First-principles data

compound  symmetry  system  method  result
Ni2RuZnC  P4/mmm  -  r2SCAN  absolute value of the nuclear quadrupole coupling constant of ruthenium 71.2 MHz; highest NQR transition frequency for Ru 21.3 MHz; EFG Vzz (Zn) 4.33 ×10²¹ V/m²; electric field gradient asymmetry η at the zinc nucleus 0.00; absolute value of the nuclear quadrupole coupling constant of zinc 12.8 MHz; highest NQR transition frequency for Zn 3.83 MHz
Ti2Te3  C2/m, No. 12  -  r2SCAN  Ti-projected spin moment magnitude from a calculation with spin-orbit coupling 0.91 μ_B; total spin magnetization with SOC 1.98 μB per formula unit
spinel CoMn2O4  -  -  r2SCAN+U shifted to the HSE06 gap  zero-frequency electronic refractive index 2.18; ε∞ 4.76; optical constant n at 589 nm 2.30; long-wavelength refractive-index anisotropy 0.309; birefringence at a wavelength of 589 nm 0.335; direct optical absorption onset E_onset at 1 μm⁻¹ 2.72 eV
K2CuP2O7  P-421m  -  r2SCAN  single-crystal elastic constant C11 136 GPa; single-crystal elastic constant C12 48.9 GPa; single-crystal elastic constant C13 25.0 GPa; single-crystal elastic constant C33 59.0 GPa; single-crystal elastic constant C44 20.3 GPa; single-crystal elastic constant C66 46.2 GPa
KLiBaZnF6  F-43m  -  HSE06  theoretical lowest direct bandgap 8.29 eV; bandgap calculated with spin–orbit coupling (SOC) 8.28 eV
PbMn2OsO8  Cmmm, No. 65  -  r2SCAN+U  NN Os–O separation 1.87 Å; NN Mn–O separation 1.90 Å; NN Pb–O separation 2.09 Å
Pt2Cu2InSn  I4mm, No. 107  -  vdW-DF2  DOS within ~0.2 eV of EF 0.398 states/eV per atom
ZrCdNAs  R-3m, No. 166  -  PET-OMat-S (machine-learned potential)  bulk elastic modulus 85 GPa
Ba3Hf2O7  I4/mmm, No. 139  no spin  r2SCAN  atomic volume 16 Å3/atom
CaAg4Sb2  R-3m, No. 166  (10-11) slab, terminated by a half layer of Sb over Ag  r2SCAN  E_vac − EF 4.2 eV
LiSc2TaO6  R3, No. 146  -  r2SCAN  formation energy relative to the convex hull 44 meV atom⁻¹; energy of cohesion 6.82 eV/atom; calculated density 5.38 g/cm^3; formation energy with SOC -3.357 eV/atom
TiTe2(0001) [P-3m1] deposited on LiF(100) [Fm-3m]  -  -  r2SCAN+rVV10  shortest interfacial contact distance 3.36 Å; interface dipole potential 0.416 eV
Ba2LuWO6  P4/mmm, No. 123  P4/mmm order with 67% unlike pairs  r2SCAN  DOS within ~0.4 eV of EF 0.290 states/eV per atom; configurational energy (Fm-3m ordering taken as zero) 47.40 meV atom⁻¹
InReS3  R3, No. 146  -  r2SCAN+rVV10  net magnetization 0.0 μB/atom
Zr3Ni2Ge4  C2/m  -  r2SCAN  ratio of absorption cross-section to particle volume for a small sphere suspended in water at wavelengths of 400 to 700 nm 13 μm²/μm³; ratio of absorption cross-section to particle volume for a small sphere suspended in water at wavelengths of 700 to 1350 nm 4.7 μm²/μm³
Sr4Y2Cu4Fe2O15  Fmmm, No. 69  -  r2SCAN+U  relative change in magnetic moment per unit volumetric strain, (dM/M)/(dV/V) 0.30; bulk modulus (K) 137 GPa
HfZrCTe  P6_3mc, No. 186  -  r2SCAN  Fermi-level density of states g(EF) in the presence of SOC 0.20 per eV per atom
Cu2Mg3(AsO4)3  C2/c, No. 15  -  r2SCAN+rVV10  G-modulus 50 GPa; elastic modulus 132 GPa
W7Ge3  P4/mmm, No. 123  -  r2SCAN  calculated density 16.14 g/cm^3; decomposition energy ΔEd (compound minus competing phases) 334 meV atom⁻¹; energy of cohesion 6.41 eV/atom; electronic density of states at the Fermi level N(EF) 0.41 per eV per atom
BeBrCl  Ima2  -  r2SCAN+rVV10  me* 0.61 m_0
Ba2SiSe4  P2_1/m, No. 11  native Si interstitial, in the growth that favours it most  r2SCAN+rVV10 with HSE06 band edges  formation energy ΔEf with the Fermi level at the center of the bandgap 2.96 eV
MgP2O6  C2/c, No. 15  -  GW (G0W0 from r2SCAN)  theoretical lowest direct bandgap 9.83 eV; spectral weight of the quasiparticle peak at the VBM 0.82; QP renormalization factor Z_CBM 0.87
Mg2Ge2AsP3  C2, No. 5  -  r2SCAN+rVV10  atomic volume 22 Å3/atom
Nb2MoO8  P1  Sb on Mo's site  the study of a defect (r2SCAN, along one configuration coordinate)  full width at half-maximum (FWHM) of the defect-related PL band at 300 K 0.69 eV; HR factor of the defect 19.9